First-principles data

trigonal Mg2Ga2Te5 in P-3m1 by rev-vdW-DF2 -> conventional cell volume 271.5 Å³, number of formula units Z 1